Computed values

crystal	space group	system	functional	result
H2K3NO3Ti	#2	-	r2SCAN	EFG V_zz (Ti) 2.90 ×10²¹ V/m²; quadrupole asymmetry parameter for titanium 0.29; Ti quadrupolar coupling magnitude 17.3 MHz; position of the highest-frequency peak in the titanium NQR spectrum 3.68 MHz; EFG V_zz (N) -5.96 ×10²¹ V/m²; quadrupole asymmetry parameter for nitrogen 0.91
Ta3Nb3Ru2	I4mm	-	HISS	calculated E_gap 0.0 eV
AsAuRb2	#63	-	r2SCAN+rVV10	calculated lowest direct bandgap 1.20 eV; calculated band gap with SOC 1.12 eV
KAgCeBr6	P-31c	-	r2SCAN+rVV10	calculated lowest direct bandgap 0.71 eV
GeNaNd3S7	#173	evaluated at temperature T = 600 K	r2SCAN	lattice thermal conductivity along the a axis within a single 100 nm grain 0.85 W m⁻¹ K⁻¹; lattice thermal conductivity along the b axis within a single 100 nm grain 0.85 W m⁻¹ K⁻¹; κ_L along c in a single 100 nm grain 1.2 W m⁻¹ K⁻¹
Ag3InF7	Cm	-	r2SCAN	elastic stiffness constant C46 -5.1 GPa
B2 CdO	-	-	PET-OMAD-S (machine-learned potential)	E − E_rocksalt 381.7 meV per atom
AgCu2Se4Ta	#111	-	r2SCAN+rVV10	calculated E_gap 1.7 eV
CuNiO2	#12	-	r2SCAN+U	Cu phonon band center 214 cm-1; Ni phonon band center 228 cm-1; O phonon band center 425 cm-1
NaLiReF6	P-31c	-	r2SCAN	hole effective mass m_h* in the (001) plane 39 m_e
FO2	#8	-	r2SCAN+rVV10	conduction-band effective mass 2.10 m_e
MnFeCo2	P4/mmm	-	r2SCAN	formation energy per atom -0.2 eV atom⁻¹